Ca₂RuH₆ in Fm3̄m
functional: DFT-r2SCAN
reaction energy for H₂ evolution: 2.14 eV per molecule
relative mass loss Δm/m0 for the first H₂ release step: 3.23 %